First-principles data

PET-OMAD-S (machine-learned potential) predicts that InNaS₂ [R-3m, #166] has a modulus of rigidity (Hill average) of 29.20 GPa, a Hill Young's modulus EH of 72.78 GPa, a Poisson's ratio from the Hill-averaged bulk and shear moduli of 0.246, a polycrystalline longitudinal sound velocity of 4.635 km s⁻¹, a transverse wave speed cT in a polycrystalline solid of 2.690 km s⁻¹ and a θD from the mean sound velocity of 323.3 K.

EAM (force field) gives AlCu₂Pt [Fm-3m, #225] (remark: doubtful: the cell is unstable against strain in DFT) a modulus of rigidity (Hill average) of 26.18 GPa, a Hill Young's modulus EH of 73.81 GPa, a stiffness matrix element C11 of 139.7 GPa, a stiffness matrix element C12 of 134.0 GPa, a stiffness matrix element C44 of 74.08 GPa and a Poisson's ratio from the Hill-averaged bulk and shear moduli of 0.409.